Calculated properties

[r2SCAN+U] CsAcMo2O7 [P4/mmm]: unit-cell volume (11 atoms) = 170.6 Å³
[PBE] rock-salt ScAs [Fm-3m]: cell volume = 165.4 Å³, number of formula units Z = 4, volume per atom = 20.67 Å³
[HSE12s] LiLa2AuO2S2 [P-4m2]: volume of the conventional unit cell (Z = 1) = 143.3 Å³
[PBEsol] Ga2AlP2As [Cm]: volume of the conventional unit cell (Z = 2) = 252.5 Å³
[PBEsol] cubic Laves phase NbCo2: cell volume V = 294.2 Å³, number of formula units Z = 8
[r2SCAN] ScBi [P6_3/mmc]: cell volume = 219.6 Å³, number of formula units Z = 4, volume per atom = 27.45 Å³
[LAK] Ge4S2SeTe [P4mm]: volume of the unit cell = 200.9 Å³, number of formula units Z = 1, volume per atom = 25.11 Å³
[r2SCAN] beta-Al2TiO5: cell volume = 324.8 Å³, number of formula units Z = 4
[r2SCAN+rVV10] Na2MgCl4 [Pbam]: cell volume V (14 atoms) = 301.7 Å³
[MACE-MPA-0 (machine-learned potential)] LiMnF4 [I41/amd] (remark: not the ground state): unit-cell volume (24 atoms) = 287.6 Å³, volume per atom = 11.98 Å³
[r2SCAN+D3(BJ)] C2H9N4O4P [Cc] (remark: doubtful: the cell isn't fully relaxed): unit cell volume (Z = 4) = 707.3 Å³
[r2SCAN+rVV10] NiTeS [P3m1]: unit cell volume = 55.65 Å³, number of atoms in the cell = 3
[r2SCAN] LiAgPb2S3 [Cm]: unit-cell volume = 336.3 Å³, number of atoms in the cell = 14
[LDA] W2MoSiGe5 [C2]: volume of the unit cell = 258.1 Å³, number of atoms in the cell = 18, volume per atom = 14.34 Å³
[r2SCAN] CdSiN2 [I-42d]: unit cell volume (Z = 4) = 188.2 Å³, volume per atom = 11.76 Å³
[r2SCAN] RuIr [Pm-3m] (remark: doubtful): cell volume = 29.50 Å³, number of atoms in the cell = 2, volume per atom = 14.75 Å³
[PBEsol] Sr2NbSnO6 [I4/m]: volume of the unit cell = 273.3 Å³, number of formula units Z = 2
[r2SCAN+rVV10] GeO [Imm2]: cell volume = 158.6 Å³, number of formula units Z = 4
[r2SCAN] ScHO [P2_1/c]: volume of the unit cell = 133.0 Å³, number of atoms in the cell = 12
[PBE] K2InIO6 [Fm-3m]: cell volume = 550.0 Å³, number of formula units Z = 4, volume per atom = 13.75 Å³
[r2SCAN] SrPtSi [P-6m2]: cell volume = 69.99 Å³, number of atoms in the cell = 3
[r2SCAN] Nb6CdSb [Pm-3]: volume of the conventional unit cell = 147.7 Å³, number of atoms in the cell = 8
[r2SCAN] SrNi2Ga3 [Cmcm]: cell volume V = 406.3 Å³, number of formula units Z = 4
[PBEsol] LaY5Al2O12 [Cm]: volume of the conventional unit cell = 528.6 Å³, number of formula units Z = 2
[optB86b-vdW] Ta8Ir [I4/mmm]: unit-cell volume = 312.3 Å³, number of atoms in the cell = 18
[PET-OMat-S (machine-learned potential)] MgCdHg2Se4 [P4mm]: cell volume = 190.4 Å³, number of formula units Z = 1
[r2SCAN+rVV10] K4Mg2TiIrO6F6 [I4/mmm]: cell volume V (Z = 2) = 484.4 Å³, volume per atom = 12.11 Å³
[LDA] HgGeS [P3m1] (remark: doubtful: it relaxed to a cell whose proportions differ from the given one's by over 8%): conventional cell volume (Z = 1) = 59.98 Å³
[r2SCAN+D4] ZnSeO3 [Pnma]: volume of the unit cell = 226.2 Å³, number of formula units Z = 4
[PBEsol] ordered Ti5Ta0.5Nb0.5 [C2/m] (remark: doubtful: it relaxed to a cell whose proportions differ from the given one's by over 8%): unit-cell volume = 404.0 Å³, number of atoms in the cell = 24
[PBE] ordered In0.8Ga0.2As0.2Sb0.8 [R3m]: unit cell volume (hexagonal axes) = 1015 Å³, number of atoms in the cell = 30, volume per atom = 33.82 Å³
[r2SCAN+rVV10] ZnAl2Si [P4/mmm]: conventional cell volume (Z = 1) = 60.44 Å³, volume per atom = 15.11 Å³